According to MS2, Sr3OSe2 [No. 164] (remark: doubtful: it includes the strain energy of another functional's geometry) has an enthalpy of formation of -2.28 eV atom⁻¹.

According to r²SCAN+rVV10, Lu2CBr2 [P-3m1] has an enthalpy of formation of -1.55 eV atom⁻¹.

According to r²SCAN, Ba3Ir2Ga4 [No. 12] has an enthalpy of formation of -0.50 eV atom⁻¹.

According to r²SCAN+rVV10, Rb3NpPu2S6 [C2/m] has an enthalpy of formation of -1.95 eV atom⁻¹.

At the r²SCAN level, tremolite (Ca2Mg5Si8O22(OH)2) shows an enthalpy of formation of -3.00 eV atom⁻¹. In the lab, it shows a formation enthalpy of -2951.5 kcal/mol (tremolite).

According to r²SCAN+U, Sc3WO6 [No. 73] has an enthalpy of formation of -3.31 eV atom⁻¹.

According to PBEsol, ErNbAl4 [No. 216] has an enthalpy of formation of -0.36 eV atom⁻¹.

According to PBEsol+D3(BJ), CdZn3O4 [No. 38] has an enthalpy of formation of -1.34 eV atom⁻¹.